| compound | space group | theory | smallest first-neighbour distance of silicon [Å] | distance from silicon to the furthest atom in its first coordination sphere [Å] |
|---|---|---|---|---|
| SnGeSi4O12 | No. 5 | PBE | 1.625 | 1.646 |